First-principles data

- Ca3MoO6 (Ia-3): r2SCAN+U volume of the unit cell 1092 Å³, number of atoms in the cell 80
- Zr4InN2S (No. 187): r2SCAN+D3(BJ)-ATM volume of the unit cell 128.7 Å³, number of atoms in the cell 8, volume per atom 16.09 Å³